{"formula": "NiBiNO", "sg": "P4/nmm", "xc": "N12", "formation energy [eV/atom]": -0.1}
{"formula": "As3PSi2Zn2", "sg": "C2, no. 5", "case": "+2% biaxial strain in the (001) plane", "xc": "PBEsol", "energy relative to the unstrained cell [meV/atom]": 7.512, "mean in-plane stress, positive in tension [GPa]": 2.857}
{"formula": "CeCsHgTe3", "sg": "Cmcm, no. 63", "xc": "r2SCAN+rVV10", "volume [Å³/atom]": 38}
{"formula": "AtMgNaNiO6", "sg": "P312, no. 149", "xc": "r2SCAN+U", "mean spins with what they induce (Ni) [μB]": 2}
{"formula": "Hg-1212 (Hg-1212)", "xc": "r²SCAN", "mean on site force constant (Ba) [N/m]": 107, "mean on site force constant (Ca) [N/m]": 118, "mean on site force constant (Cu) [N/m]": 228, "mean on site force constant (Hg) [N/m]": 242, "mean on site force constant (O) [N/m]": 140}
{"formula": "Mo10PSi5", "sg": "I422, no. 97", "xc": "PBEsol", "density of states within about 0.4 eV of the Fermi level [states/eV per atom]": 0.700}
{"formula": "Au2Cu2PdZn2", "sg": "C2/m, no. 12", "xc": "r²SCAN", "resistivity times mean free path along worst axis [×10⁻¹⁶ Ω m²]": 10.8}
{"formula": "Ga2Si2O7", "sg": "C2/m", "xc": "HSE06", "computed band gap [eV]": 5.7}
{"formula": "Al2Fe5Si", "sg": "Fmmm, no. 69", "case": "neutral silicon antisite on the aluminum site, 32-atom cell", "xc": "r²SCAN", "spin polarisation near the Fermi level [%]": 1.52, "net spin moment of the cell [μB]": 0.355, "largest spin moment on one atom [μB]": 2.570}
{"formula": "zirconium trisulfide (ZrS3)", "sg": "Cmcm, no. 63", "case": "substitutional arsenic on the sulfur site, site 8g at 0.2 0.91 0.25, in the growth that favours it most", "xc": "r2SCAN+rVV10 with HSE06 band edges", "formation energy with Fermi level in mid gap [eV]": 1.31}
{"formula": "amorphous Ge46Sb22Se17Te15", "xc": "r2SCAN with HSE06's shift", "remark": "a learned potential made the glass; this method failed a lab check: Tauc gap, between like materials", "computed Tauc gap [eV]": 0.337}
{"formula": "AgCd2Ga", "sg": "R3m, no. 160", "xc": "PET-MAD-S 1.6 (machine-learned potential)", "bulk modulus [GPa]": 62}